Simulation summary

Calculations on monoclinic Sn6P2Se3S [#12] with r2SCAN+rVV10 yield a real part ε1 of the complex permittivity for 633 nm light of 19 and an optical dielectric constant (imaginary part, 633 nm) of 41. With HSE, we obtain for a random alloy of CuAl0.357B0.643Se2 [I-42d] a calculated electronic band gap Eg with SOC included of 2.54 eV. Calculations on CaSn2Zn3O6 [P4mm] with r2SCAN+D3(BJ) yield a density of electronic states g(E) within roughly 0.4 eV on either side of the Fermi level of 0.029 states/eV per atom. Calculations on tetragonal VRu2Zn [#123] (at a pressure of 12 GPa) with r2SCAN+SOC yield a density of electronic states g(E) within roughly 0.2 eV on either side of the Fermi level of 0.601 states/eV per atom and an avg. Fermi velocity vF of 3.794 10⁵ m/s. Calculations on orthorhombic Pd4GeP [#62] with r²SCAN yield a product of resistivity and electron mean free path along the least favourable axis of 26.9 ×10⁻¹⁶ Ω m². With r2SCAN with HSE06 band edges, we obtain for Na at the Mg position in cubic MgO [#225] (growth conditions most conducive to defect formation) (remark: further charges may be stable) a formation energy at the VBM for charge state 0 of 1.42 eV and a formation energy at the VBM for charge state -1 of 2.59 eV. With r2SCAN+rVV10, we obtain for 1L-HfSe2/1L-ZrSeS an interlayer adhesion energy of 13.6 meV Å⁻², a vertical distance between the layers of 3.37 angstrom and an interface dipole potential step of -0.0246 eV. With r²SCAN, we obtain for monoclinic Hf2Pd2Ga3 [#12] a per-atom electron population of the occupied Ga(4p) states of 2.4 and a gallium 4p band centre (filled states only, Fermi level at zero) of -3.80 eV. With r²SCAN, we obtain for tetragonal Sc5ZrCu4 [#123] a Drude plasma energy ħΩ_p of 3.51 eV, a Fermi-surface rms average of vF of 3.37 ×10⁵ m/s, a product of resistivity and mean free path of 14.8 ×10⁻¹⁶ Ω m², a lowest free-carrier plasma energy of 2.32 eV, a Drude plasma energy (maximum over directions) of 3.98 eV and a product of resistivity and electron mean free path along the most favourable axis of 12.0 ×10⁻¹⁶ Ω m². With HSE, we obtain for triclinic Hf2ON2 [#1] a calculated Eg^dir of 3.21 eV, a calculated electronic band gap Eg with SOC included of 3.13 eV and a calculated minimum direct band gap with spin-orbit coupling of 3.21 eV. With r²SCAN, we obtain for monoclinic KZnUN3 [#11] a m*_DOS (electrons) of 8.1 m0, a Nc at 300 K of 5.8e+20 per cm³, an energy separation to the next conduction band of 0.19 eV, a hole effective mass of 1.6 m0, a hole DOS effective mass of 3.1 m0 and a valence band effective density of states Nv at 300 K of 1.4e+20 per cm³. Calculations on orthorhombic La2HfSe5 [#62] with r²SCAN yield an rms atomic displacement of lanthanum per Cartesian direction at 0 K of 0.037 angstrom, an rms atomic displacement of hafnium per Cartesian direction at 0 K of 0.033 angstrom and an rms atomic displacement of selenium per Cartesian direction at 0 K of 0.042 angstrom. With r²SCAN, we obtain for orthorhombic Y2Ga3 [#43] an ε2^inter(3 eV) of 14 and an ε2^inter(5 eV) of 9.1. Calculations on Y3NbO7 [Pnma] with MACE-MPA-0+D3(BJ) (machine-learned potential) (remark: without LO-TO splitting) yield an ω_max(Γ) of 858 cm-1. With r2SCANh, we obtain for Cu15B16HSe31S [P1] a ΔE vs. competing phases of 18 meV per atom. Calculations on triclinic Li2NiNpO6 [#1] with r2SCAN+U yield a valence band effective density of states Nv at 300 K of 5.2e+19 per cm³, an E(VB) − E(VB−1) in the spin channel of the valence-band maximum of 0.42 eV and an absolute VBM↑–VBM↓ separation of 0.26 eV. With r²SCAN, we obtain for orthorhombic LaCu3 [#63] a net magnetic moment μ of 0.00 μ_B/atom. With r2SCAN+rVV10, we obtain for AgIn15As16 [I-43m] a ΔEf of -0.29 eV per atom. Calculations on Co3RuSb12 [R-3] with r²SCAN yield a modulus of elasticity in shear of 52.2 GPa, a Young's modulus E of 132 GPa, a Poisson coefficient of 0.26, a density of 7.60 g/cm3, a bulk modulus of 93.1 GPa and an elastic anisotropy (universal index) of 0.34. Calculations on hole carriers in tetragonal Sr3GeO5 [#130] with HSE06 + spin-orbit coupling yield a S at carrier concentration 1e+18 cm⁻³ and T = 300 K of 802 uV/K, a S at carrier concentration 1e+19 cm⁻³ and T = 300 K of 603 uV/K, a S at carrier concentration 1e+20 cm⁻³ and T = 300 K of 405 uV/K and a S at carrier concentration 1e+21 cm⁻³ and T = 300 K of 207 uV/K. Calculations on kappa-Al2O3 with r²SCAN (remark: signs depend on the cell's orientation) yield an electronic term of the EO tensor element r33 of 0.08 pm/V, an electronic term of the EO tensor element r23 of -0.05 pm/V, an electronic term of the EO tensor element r13 of -0.04 pm/V, an electronic term of the EO tensor element r51 of -0.04 pm/V and an electronic term of the EO tensor element r42 of -0.05 pm/V. Calculations on tetragonal Sc5Rh4Ga [#123] with r²SCAN yield a product of resistivity and electron mean free path along the least favourable axis of 23.3 ×10⁻¹⁶ Ω m². With r²SCAN, we obtain for trigonal RbRhIO6 [#149] a site-projected magnetic moment of Rh of 0.49 μ_B. With r2SCAN+U, we obtain for CoAlPaO6 [P312] a distance to the convex hull of 61 meV per atom, a density of 7.05 g/cm3 and a formation energy with SOC of -2.774 eV per atom.